DFT results

- BaCu$_2$In$_5$ in Immm: DFT-r2SCAN energy above hull 38 meV/atom, cohesive energy 3.03 eV/atom, states at Fermi level 0.32 per eV per atom, unenhanced Sommerfeld coefficient 6.08 mJ/(mol K²), density 7.34 g/cm³
- RuV$_2$ in I4/mmm: DFT-r2SCAN energy above hull 0.0 meV/atom, cohesive energy 5.59 eV/atom, states at Fermi level 0.67 per eV per atom, unenhanced Sommerfeld coefficient 4.77 mJ/(mol K²), density 8.52 g/cm³
- spinel CdSc$_2$Se$_4$: r2SCAN+rVV10 vibrational entropy (50 K) 32.2 J/(mol K), vibrational entropy (100 K) 93.1 J/(mol K), vibrational entropy (200 K) 189.7 J/(mol K), vibrational entropy (298 K) 254.1 J/(mol K), vibrational entropy (600 K) 373.1 J/(mol K), vibrational entropy (1000 K) 461.3 J/(mol K)
- Ba$_4$Cu$_5$FeO$_{14}$Y$_2$ in Cmmm: r2SCAN+U energy above hull 31 meV/atom, states at Fermi level 0.17 per eV per atom, unenhanced Sommerfeld coefficient 10.4 mJ/(mol K²), density 6.32 g/cm³
- Al$_4$IrNi$_8$PtTi$_2$ in P4/mmm: r2SCAN, harmonic ratio of the lowest phonon gap's upper edge to its lower (1 if there is no gap) by r2SCAN 1, zero-point energy by r2SCAN 40.3 meV per atom, vibrational entropy at 298 K by r2SCAN 437 J/(mol K)
- 1T-TiTe2 in P-3m1: PBEsol+DMFT electronic heat capacity coefficient γ 3.726 mJ/(mol K²)
- Al$_2$NbNi in P4/mmm: DFT-PBEsol lowest optical phonon at the zone centre (negative if imaginary) 133.8 cm⁻¹, mean linear thermal expansion coefficient at 300 K 10.36 10⁻⁶/K, mean Grüneisen parameter at 300 K 1.864, heat capacity at constant pressure at 300 K 92.48 J/(mol K), entropy at 298.15 K 108.08 J/(mol K)
- TiW in P4/nmm: DFT-r2SCAN lowest optical phonon at the zone centre (negative if imaginary) 126.2 cm⁻¹, mean linear thermal expansion coefficient at 300 K 5.683 10⁻⁶/K, mean Grüneisen parameter at 300 K 1.246, heat capacity at constant pressure at 300 K 49.26 J/(mol K), entropy at 298.15 K 66.94 J/(mol K)